| Compound | Space group | System | Method | Remark | Surface energy [J/m^2] |
|---|---|---|---|---|---|
| Yb2(C2O4)(HPO3)2·4H2O | P-1 | (100) surface, ending in OH (out of OH2) over H (out of OH2) and O | r2SCAN | - | 0.4 |
| HgTa3C2S2 | R-3m | (0001) facet | r2SCAN | - | 0.1 |
| ReMo4Si3 | I4/mcm | (210) facet | r2SCAN | - | 2.5 |
| AlGaPAs | P3m1 | (11-20) facet, 3.9 Å thin film | r2SCAN | - | 0.7 |
| PbCdK2 | Cmcm | (110) facet, top layer K, then Pb | r2SCAN | - | 0.3 |
| Ni6SbTe2 | I4mm | (100) surface, 3.8 Å film | BEEF-vdW | doubtful: it includes the strain energy of another functional's geometry | 1.0 |
| BeO | P63mc | (11-20) surface | r2SCAN | - | 1.6 |
| VTi2O6 | P4_2/mnm | (110) facet | r²SCAN+U+rVV10 | - | 1.0 |
| Bi2Rh2Li3 | R3m | (0001) facet | r2SCAN | - | 0.6 |
| TaTiSi | Fddd | (013) facet | r2SCAN | - | 2.5 |
| NiBeSi | F-43m | (211) surface, no spin | r2SCAN | - | 1.5 |
| NbAuSe2 | P63/mmc | (10-10) surface, 8.9 Å film | HSE06 | doubtful: it includes the strain energy of another functional's geometry | 0.8 |